{"formula": "ErCsO₂", "sg": "#194", "xc": "DFT (r2SCAN)", "cell volume (Z = 2) [Å³]": 143.8, "volume per atom [Å³]": 17.97}
{"formula": "CuW₂Ta", "sg": "#225", "xc": "BEEF-vdW", "cell volume [Å³]": 254.1, "number of atoms in the cell": 16}
{"formula": "NbLuSr₂O₆", "sg": "#14", "xc": "DFT (r2SCAN)", "cell volume (20 atoms) [Å³]": 275.4}
{"formula": "Sn3SeTe2", "sg": "P-3m1", "xc": "WC", "cell volume (Z = 1) [Å³]": 176.0}
{"formula": "InGa2Al3As6", "sg": "Cm", "xc": "DFT-PBEsol", "cell volume [Å³]": 570.0, "number of atoms in the cell": 24}
{"formula": "Ir₂CoS₅", "sg": "#11", "xc": "r2SCAN+rVV10", "cell volume (Z = 4) [Å³]": 521.9}
{"formula": "Cu2C2N2SeS", "sg": "Pm", "xc": "PET-MAD-S 1.6 (machine-learned potential)", "cell volume [Å³]": 144.9, "number of formula units Z": 1, "volume per atom [Å³]": 18.11}
{"formula": "Co₄IrTa", "sg": "#216", "xc": "optB88-vdW", "cell volume (Z = 4) [Å³]": 294.8}